## CsBa2O6I in R3
r²SCAN results
mean electronic relative permittivity: 3.107
long-wavelength refractive index (mean over directions): 1.763
birefringence (extraordinary less ordinary index): -0.039

## Zn3CdO2S2 in C2, +1% biaxial strain in the (001) plane
PBEsol results
remark: doubtful
mean electronic relative permittivity: 6.377
long-wavelength refractive index (mean over directions): 2.525

## lanthanum yttrium palladium oxide (LaYPd₂O₅) in Pm
PBEsol results
mean electronic relative permittivity: 7.491
long-wavelength refractive index (mean over directions): 2.737

## ZnAlPO in Pca2₁
PBEsol results
mean electronic relative permittivity: 7.547
long-wavelength refractive index (mean over directions): 2.747

## InBi₃Sb₄O₁₂ in P1
r²SCAN results
mean electronic relative permittivity: 4.896
long-wavelength refractive index (mean over directions): 2.213

## Ca2SiSe4 in Ama2
EV93 results
mean electronic relative permittivity: 5.570
long-wavelength refractive index (mean over directions): 2.360

## InTaO₄ (indium tantalate) in F4̄3m
LDA results
mean electronic relative permittivity: 2.300
long-wavelength refractive index (mean over directions): 1.517
birefringence (extraordinary less ordinary index): 0.000

## calcium silver telluride (CaAg₂Te₂) in P3̄m1
LDA results
remark: doubtful
mean electronic relative permittivity: 10.34
long-wavelength refractive index (mean over directions): 3.216

## Ga₃AlPAs₃ in Pmm2, biaxial ε_∥ = +3%, (001) plane
PBEsol results
remark: doubtful: two programs disagree under PBEsol
mean electronic relative permittivity: 12.64
long-wavelength refractive index (mean over directions): 3.555

## Cu2AlBSe4 in I-4
AK13 results
mean electronic relative permittivity: 7.175
long-wavelength refractive index (mean over directions): 2.679

## La₃Tl₃Se₂STe₃ in Cm
r²SCAN results
mean electronic relative permittivity: 7.496
long-wavelength refractive index (mean over directions): 2.738

## RbTaF6 in Fm-3m, +1% uniaxial strain along [111]
PBEsol results
mean electronic relative permittivity: 1.708
long-wavelength refractive index (mean over directions): 1.307
birefringence (extraordinary less ordinary index): 0.001

## BaAlInSe2Te2 in Ama2
PBEsol results
mean electronic relative permittivity: 7.060
long-wavelength refractive index (mean over directions): 2.657

## lanthanum niobium selenide (LaNbSe₄) in P2/c
r2SCAN+D3(BJ) results
remark: doubtful
mean electronic relative permittivity: 11.23
long-wavelength refractive index (mean over directions): 3.351

## NaLiTe in F-43m
AK13 results
mean electronic relative permittivity: 3.536
long-wavelength refractive index (mean over directions): 1.880
birefringence (extraordinary less ordinary index): 0.000

## InCdBiBr₂Cl₄ in C2
PBEsol results
mean electronic relative permittivity: 4.336
long-wavelength refractive index (mean over directions): 2.082

## potassium gallium bromide (KGaBr₃) in C2/m
PBEsol results
mean electronic relative permittivity: 3.156
long-wavelength refractive index (mean over directions): 1.777

## SiO₂ (silica) in C2, uniaxially strained by -0.75% along [100]
r2SCAN+D4 results
mean electronic relative permittivity: 1.978
long-wavelength refractive index (mean over directions): 1.406
observed: unstrained SiO2 (amorphous): electronic permittivity = 2.1; unstrained SiO2 (amorphous, silica glass): refractive index = 1.459 (fibre)

## indium gallium phosphide (In₅GaP₆) in C222
PBEsol results
remark: doubtful
mean electronic relative permittivity: 11.42
mean lattice thermal conductivity at 300 K: 35.52 W/(m K)
mean lattice thermal conductivity at 300 K with a single isotope of each element: 35.91 W/(m K)
long-wavelength refractive index (mean over directions): 3.379

## Cs2Te in Pnma
PBEsol results
mean electronic relative permittivity: 4.321
long-wavelength refractive index (mean over directions): 2.079

## KRbNa₂Cd₂Te₄ in C222
r2SCAN+D3(BJ) results
mean electronic relative permittivity: 5.498
long-wavelength refractive index (mean over directions): 2.345

## CsRb₂SbF₆ in R3
r2SCAN+D4 results
mean electronic relative permittivity: 2.288
long-wavelength refractive index (mean over directions): 1.513
birefringence (extraordinary less ordinary index): -0.023

## barium strontium oxide (Ba₂SrO₃) in Immm, uniaxially strained by +3% along [010], zero transverse strain
r2SCAN+D3(BJ)-ATM results
mean electronic relative permittivity: 3.769
long-wavelength refractive index (mean over directions): 1.942

## cadmium zinc telluride (CdZn₃Te₄) in R3m, uniaxially strained by +3% along [112̄0]
PBEsol results
remark: doubtful
mean electronic relative permittivity: 9.221
long-wavelength refractive index (mean over directions): 3.037

## β-tellurium trioxide, uniaxially strained by +3% along [0001]
PBEsol results
remark: doubtful
mean electronic relative permittivity: 5.508
long-wavelength refractive index (mean over directions): 2.347

## Na₃Sr₃P₂Sb in P6̄2m
PBEsol results
remark: doubtful
mean electronic relative permittivity: 8.593
long-wavelength refractive index (mean over directions): 2.931

## potassium aluminum niobium oxide (KAl₂NbO₆) in R3
r2SCAN+D3(BJ) results
mean electronic relative permittivity: 3.937
long-wavelength refractive index (mean over directions): 1.984
birefringence (extraordinary less ordinary index): -0.092

## CaTlSbBr₆ in P312
PBEsol results
mean electronic relative permittivity: 4.341
long-wavelength refractive index (mean over directions): 2.084

## sodium lithium phosphide (Na₂LiP) in P6₃/mmc
PBEsol results
remark: doubtful
mean electronic relative permittivity: 7.246
mean lattice thermal conductivity at 300 K: 2.472 W/(m K)
lattice thermal conductivity across the c axis at 300 K: 2.375 W/(m K)
lattice thermal conductivity along the c axis at 300 K: 2.667 W/(m K)
mean lattice thermal conductivity at 300 K with a single isotope of each element: 2.480 W/(m K)
long-wavelength refractive index (mean over directions): 2.692

## Cs₂UO₄ (cesium uranate) in Cmmm
AM05 results
mean electronic relative permittivity: 2.993
long-wavelength refractive index (mean over directions): 1.730

## barium aluminum oxide (Ba₂Al₂O₅) in I4̄2m
r2SCAN+D3(BJ) results
mean electronic relative permittivity: 3.581
long-wavelength refractive index (mean over directions): 1.892
birefringence (extraordinary less ordinary index): 0.002

## magnesium zirconium sulfide (Mg₂ZrS₄) in C2/m
r²SCAN results
mean electronic relative permittivity: 5.731
long-wavelength refractive index (mean over directions): 2.394